{"compound": "strontium sulfate", "space_group": "P2_1/c", "system": "temperature: 600 K", "method": "r2SCAN", "frequency below which heat is carried in 100 nm grains (50%) [cm-1]": 58}
{"compound": "RbCeAuS3", "space_group": "Cmcm", "method": "r²SCAN+rVV10", "formation energy [eV/atom]": -1.48}